Computed values

| crystal | symmetry | system | expt. | method | remark | result |
|---|---|---|---|---|---|---|
| AuPd2Mg2 | #36 | - | - | DFT-r2SCAN | - | energy above the ground-state hull 58 meV atom⁻¹; crystal binding energy relative to isolated atoms 3.60 eV/atom; total DOS at the Fermi energy 0.26 per eV per atom; Sommerfeld constant without mass enhancement 3.05 mJ/(mol K²); crystallographic density D_x 9.35 g/cm³; formation energy with SOC -0.590 eV/atom |
| NpPdBi2O8 | #12 | - | - | DFT-r2SCAN | - | energy above the ground-state hull 141 meV atom⁻¹; crystal binding energy relative to isolated atoms 4.54 eV/atom; total DOS at the Fermi energy 0.25 per eV per atom; Sommerfeld constant without mass enhancement 7.1 mJ/(mol K²); crystallographic density D_x 8.27 g/cm³; formation energy with SOC -1.511 eV/atom |
| Fe | #225 | applied [001]–[110] shear of +3.6% | unstrained Fe (phase not stated): Sommerfeld coefficient = 5 mJ/(mol K²) (1 to 20 K) | PBEsol+DMFT | - | electronic specific-heat coefficient γ 7.301 mJ/(mol K²) |
| Ga2Au2Ba5 | #64 | - | - | DFT-r2SCAN | - | energy above the ground-state hull 28 meV atom⁻¹; crystal binding energy relative to isolated atoms 3.08 eV/atom; total DOS at the Fermi energy 0.80 per eV per atom; Sommerfeld constant without mass enhancement 16.92 mJ/(mol K²); crystallographic density D_x 6.10 g/cm³; formation energy with SOC -0.553 eV/atom |
| Ba4InGe3 | Pmm2 | - | - | DFT-r2SCAN | - | energy above the ground-state hull 18 meV atom⁻¹; crystal binding energy relative to isolated atoms 3.45 eV/atom; total DOS at the Fermi energy 0.35 per eV per atom; Sommerfeld constant without mass enhancement 6.64 mJ/(mol K²); crystallographic density D_x 5.19 g/cm³ |
| amorphous 94.7ZrO2·5.3Al2O3 | - | - | - | r2SCAN+rVV10 | a learned potential made the glass | vibrational entropy at 300 K 2.20 k_B per atom; vibrational zero-point energy 70.1 meV atom⁻¹ |
| Pt2SrAs2 | #14 | element: Sr | - | a learned potential, harmonic, at constant volume, without any electrons' part, on a structure that the potential relaxed and DFT didn't | - | harmonic vibrational heat capacity at T = 298 K using a machine-learning force field (MLFF) 120.0 J/(mol K) |
| Ga2Co4Y2La | #12 | - | - | DFT-r2SCAN | - | energy above the ground-state hull 88 meV atom⁻¹; crystal binding energy relative to isolated atoms 4.38 eV/atom; total DOS at the Fermi energy 0.59 per eV per atom; Sommerfeld constant without mass enhancement 12.60 mJ/(mol K²); crystallographic density D_x 6.78 g/cm³ |
| TlFeSe2 | C2/m | (100) surface, 10.3 Å film | - | PBEsol+DMFT | not the ground state | electronic specific-heat coefficient γ 10.676 mJ/(mol K²) |
| Bi2Rh3S2 | #199 | - | - | DFT-r2SCAN | - | energy above the ground-state hull 24 meV atom⁻¹; crystal binding energy relative to isolated atoms 4.24 eV/atom; total DOS at the Fermi energy 0.57 per eV per atom; Sommerfeld constant without mass enhancement 9.38 mJ/(mol K²); crystallographic density D_x 9.33 g/cm³; formation energy with SOC -0.358 eV/atom |
| CrMg2N3 | #15 | fixed Mg2WN3 cell | - | PBEsol+DMFT | - | electronic specific-heat coefficient γ 50.082 mJ/(mol K²) |
| AlNb2Ta | #123 | (1 1 0) slab, 4.8 Å thick film | - | PBEsol+DMFT | - | electronic specific-heat coefficient γ 12.092 mJ/(mol K²) |
| shandite-type Sn2Ni3S2 | - | - | - | DFT-r2SCAN | - | vibrational entropy at 50 K 29.4 J/(mol K); vibrational entropy at 100 K 87.5 J/(mol K); vibrational entropy at 200 K 177.8 J/(mol K); vibrational entropy at 298 K 240.1 J/(mol K); vibrational entropy at 600 K 357.0 J/(mol K); vibrational entropy at 1000 K 444.5 J/(mol K) |
| Ti3SiC2 MAX phase | - | - | heat capacity = 110 J/(mol K) (ceramic, 298 K) | DFT-r2SCAN | - | heat capacity C_v at 50 K 8.4 J/(mol K); heat capacity C_v at 100 K 36.0 J/(mol K); heat capacity C_v at 200 K 84.0 J/(mol K); heat capacity C_v at 298 K 110.4 J/(mol K); heat capacity C_v at 600 K 137.4 J/(mol K); heat capacity C_v at 1000 K 145.2 J/(mol K) |
| MoVTi2S8 | #25 | - | - | PBEsol+DMFT | - | electronic specific-heat coefficient γ 7.33 mJ/(mol K²) |
| Co3Fe2Re3 | #6 | - | - | PBEsol+DMFT | - | electronic specific-heat coefficient γ 61.688 mJ/(mol K²) |
| L10 PtCo | #123 | - | - | PBEsol+DMFT | - | electronic specific-heat coefficient γ 34.94 mJ/(mol K²) |
| MnMo8Nb2 | #12 | - | - | DFT-r2SCAN | - | energy above the ground-state hull 66 meV atom⁻¹; crystal binding energy relative to isolated atoms 5.56 eV/atom; total DOS at the Fermi energy 0.66 per eV per atom; Sommerfeld constant without mass enhancement 17.2 mJ/(mol K²); crystallographic density D_x 9.63 g/cm³ |
| NbGaAl2 | I-4m2 | - | - | DFT-r2SCAN | - | energy above the ground-state hull 22 meV atom⁻¹; crystal binding energy relative to isolated atoms 4.55 eV/atom; total DOS at the Fermi energy 0.14 per eV per atom; Sommerfeld constant without mass enhancement 1.36 mJ/(mol K²); crystallographic density D_x 5.76 g/cm³ |
| AlCdAsS | #160 | - | - | PET-OMAD-S (machine-learned potential) | - | frequency of the lowest Γ-point optical mode (negative values denote imaginary frequencies) 51.99 cm⁻¹; orientation-averaged linear thermal expansion coefficient α_L(300 K) 5.224 ×10⁻⁶ K⁻¹; Grüneisen γ(300 K) 0.626; heat capacity at constant pressure (300 K) 90.56 J/(mol K); S at 298.15 K 126.96 J/(mol K) |
| Ag2InF6 | P21/c | - | - | DFT-r2SCAN | - | energy above the ground-state hull 59 meV atom⁻¹; crystal binding energy relative to isolated atoms 3.39 eV/atom; total DOS at the Fermi energy 0.21 per eV per atom; Sommerfeld constant without mass enhancement 4.41 mJ/(mol K²); crystallographic density D_x 5.12 g/cm³ |
| Al2ZnV | #119 | - | - | PBEsol+DMFT | - | electronic specific-heat coefficient γ 7.156 mJ/(mol K²) |
| Ag2Mn3S6 | C2/m | - | - | DFT-r2SCAN | - | heat capacity C_v at 50 K 76 J/(mol K); heat capacity C_v at 100 K 158 J/(mol K); heat capacity C_v at 200 K 232 J/(mol K); heat capacity C_v at 298 K 253 J/(mol K); heat capacity C_v at 600 K 268 J/(mol K); heat capacity C_v at 1000 K 273 J/(mol K) |
| FeZrP | #62 | - | - | PBEsol+DMFT | - | electronic specific-heat coefficient γ 7.425 mJ/(mol K²) |